First-principles data

VAg3S4 [P-43m, no. 215] by DFT (r2SCAN) → total magnetic moment per formula unit 0.00 μB
NaBe2Ge3P7 [Pmmn] by DFT (r2SCAN) → total magnetic moment per formula unit 0.00 μB